[r²SCAN+SOC] tetragonal Al2CTe (space group I-42d, No. 122) (remark: The undoped crystal's own electrons and holes change the coefficient by 10 μV/K or more up to 10¹⁸ per cm³ at 900 K, and the second set's often at heavier doping and lower temperature too. Those values hang on the gap, and on giving electrons and holes the same relaxation time. r2SCAN usually makes a gap too narrow. HSE06 gives these bands a gap of 1.26 eV): undoped Seebeck coefficient at 600 K = -419 μV/K, undoped Seebeck coefficient at 900 K = -272 μV/K
[r²SCAN+SOC] hexagonal Al3LuC3 (space group P6_3/mmc, No. 194) (remark: The undoped crystal's own electrons and holes change the coefficient by 10 μV/K or more up to 10¹⁹ per cm³ at 600 K and up to 10²⁰ at 900 K, and the second set's often at heavier doping and lower temperature too. Those values, of which some even have their sign reversed, hang on the gap, and on giving electrons and holes the same relaxation time. r2SCAN usually makes a gap too narrow. HSE06 gives these bands a gap of 0.70 eV): undoped Seebeck coefficient at 300 K = -78 μV/K, undoped Seebeck coefficient at 600 K = -80 μV/K, undoped Seebeck coefficient at 900 K = -92 μV/K
[r²SCAN+SOC] Na5GaGe2 (space group P21/m) (remark: The undoped crystal's own electrons and holes change the coefficient by 10 μV/K or more up to 10¹⁹ per cm³ at 600 K and up to 10²⁰ at 900 K, and the second set's often at heavier doping and lower temperature too. Those values, of which some even have their sign reversed, hang on the gap, and on giving electrons and holes the same relaxation time. r2SCAN usually makes a gap too narrow. HSE06 gives these bands a gap of 0.38 eV): Seebeck coefficient S of the undoped material at 300 K along the principal axis of lowest conductivity = -484 μV/K, Seebeck coefficient S of the undoped material at 600 K along the principal axis of lowest conductivity = -227 μV/K, Seebeck coefficient S of the undoped material at 900 K along the principal axis of lowest conductivity = -145 μV/K
[r²SCAN+rVV10 shifted to the HSE06 gap] monoclinic CrBiS3 (space group P2_1/m, No. 11): calculated optical absorption onset relative to Eg = 0.09 eV, absorption threshold for vertical transitions at α = 10 μm⁻¹ = 1.83 eV, direct optical absorption coefficient α at λ = 589 nm = 12 per μm, photovoltaic efficiency limit of a 0.5 μm film from direct optical transitions = 29.8 %
[r²SCAN] tetragonal Ga3PtY (space group I4mm, No. 107): ε2^inter(0.5 eV) = 38, ε2^inter(0.75 eV) = 50, ε2^inter(1 eV) = 38, ε2^inter(1.25 eV) = 25, ε2^inter(1.5 eV) = 25, ε2^inter(2 eV) = 23
[r²SCAN with HSE06 band edges] cubic PtDySb (space group F-43m, No. 216), H_i, in the growth that favours it most: defect formation enthalpy with the Fermi energy at midgap = 1.64 eV
[r²SCAN] orthorhombic ZnPt2Y2 (space group Immm, No. 71): ratio of absorption cross-section to particle volume for a small sphere suspended in water at wavelengths of 400 to 700 nm = 25 μm²/μm³, ratio of absorption cross-section to particle volume for a small sphere suspended in water at wavelengths of 700 to 1350 nm = 5.3 μm²/μm³
[r²SCAN] monoclinic NbAs2 (space group C2/m, No. 12): compression modulus = 135 GPa
[r²SCAN+rVV10] rhombohedral NpU3Cs3S8 (space group R-3m, No. 166), Mössbauer hyperfine parameters of 237Np: neptunium isomer shift referenced to NpAl2 = 19 mm/s
[r²SCAN] orthorhombic AlZnRh2 (space group Pmma, No. 51): electric field gradient Vzz at Zn = -0.87 ×10²¹ V/m², quadrupole asymmetry parameter for zinc = 0.99, absolute value of eQV_zz/h at the zinc nucleus = 2.58 MHz, Zn NQR frequency ν_NQR (highest line) = 0.684 MHz, electric field gradient Vzz at Al = 0.48 ×10²¹ V/m², quadrupole asymmetry parameter for aluminum = 0.98
[r²SCAN] monoclinic Nb3Ta2Ti2 (space group C2/m, No. 12): compression modulus = 157 GPa
[r²SCAN+rVV10] FrPaTe3 (space group Pm-3m): per-atom electron population of the occupied Pa(6d) states = 3.0, per-atom electron population of the occupied Pa(5f) states = 1.8, DOS-weighted average of E − E_VBM over occupied Pa 5f states = -1.50 eV, per-atom electron population of the occupied Te(5s) states = 1.7, DOS-weighted average of E − E_VBM over occupied Te 5s states = -10.61 eV, per-atom electron population of the occupied Te(5p) states = 4.4